compound	symmetry	system	method	remark	result
BaCa3Zn2N2Sb2	Pm	-	DFT-HSE06	-	formation enthalpy -0.8 eV/atom
rubidium graphite	#70	-	r2SCAN + SOC	The undoped crystal's own electrons and holes change the coefficient by 10 μV/K or more up to 10²¹ per cm³ at 300 K, up to 10²¹ at 600 K and up to 10²¹ at 900 K, and the second set's often at heavier doping and lower temperature too. Those values, of which some even have their sign reversed, hang on the overlap, and on giving electrons and holes the same relaxation time. r2SCAN can close a real gap. HSE06 gives these bands no gap	ni(300 K) 3.3e+21 per cm³; ni(600 K) 3.3e+21 per cm³; ni(900 K) 3.4e+21 per cm³
Zn4SeS3	#215	V_Zn^0, μ_Zn at the Zn-rich limit	DFT-r2SCAN	-	formation energy without structural relaxation 4.48 eV
Li3Rh2Zn	#70	-	DFT-r2SCAN	-	CIE L* 81; CIELAB a* -2; color parameter b* 0.00; C* 2